| Formula | Symmetry | Case | Functional | Remark | Result |
|---|---|---|---|---|---|
| Bi2O2(SO4) | C2/c | O vacancy, 8f site, fractional coordinates 0.25, 0.47, 0.62 | HSE06 | further charges may be stable | (2+/0) charge transition level above the VBM 2.50 eV; (2+/0) charge transition level below the CBM 1.53 eV |
| CuHg2GaTe4 | I-42m | neutral Te vacancy, at the Te-rich extreme | r2SCAN+rVV10 | ends as Hg on Te's site beside a vacancy of Hg | formation energy of the unrelaxed defect 3.03 eV; change in total magnetic moment 0.0 μB |